We ran HSE06 on kotulskite (PdTe) (P6_3/mmc) and found that its volume of the conventional unit cell (4 atoms) is 85.41 Å³.
When orthorhombic BiCs2Li (Cmcm) is calculated with r²SCAN+rVV10, the volume of the conventional unit cell is 712.3 Å³ and the number of formula units Z is 4.
We ran r2SCAN on tetragonal Os4TaTi5 (P4/mmm) and found that its volume of the conventional unit cell is 151.5 Å³ and its number of atoms in the cell is 10.
When monoclinic CdHg3STe4Zn (Cm) is calculated with MACE-MPA-0 (machine-learned potential), the volume of the conventional unit cell is 666.2 Å³ and the number of formula units Z is 2.
When rock-salt CTa is calculated with PET-OMat-S (machine-learned potential), the volume of the conventional unit cell is 89.77 Å³, the number of formula units Z is 4 and the volume per atom is 11.22 Å³.
When monoclinic AuCl6In (C2) is calculated with r²SCAN+rVV10, the volume of the conventional unit cell is 834.9 Å³ and the number of formula units Z is 4.
We ran r2SCAN on orthorhombic GeLaZn (Cmcm) and found that its volume of the conventional unit cell is 277.6 Å³, its number of atoms in the cell is 12 and its volume per atom is 23.14 Å³.
When NiAs-type MoN is calculated with PBEsol, the volume of the conventional unit cell (Z = 2) is 39.04 Å³ and the volume per atom is 9.760 Å³.
We ran r2SCAN on Y3AlSi3 (Cmcm) and found that its volume of the conventional unit cell (28 atoms) is 581.3 Å³.
When orthorhombic Fe8Ge3SiZr2 (Amm2) is calculated with PBEsol, the volume of the conventional unit cell is 357.4 Å³ and the number of atoms in the cell is 28.
We ran r²SCAN+rVV10 on trigonal Ca2O3Sr (P-3m1) and found that its volume of the conventional unit cell (Z = 1) is 88.20 Å³ and its volume per atom is 14.70 Å³.
We ran PBE on Sc2InGaO6 (R3) and found that its volume of the conventional unit cell (hexagonal axes) is 355.7 Å³, its number of formula units Z is 3 and its volume per atom is 11.86 Å³.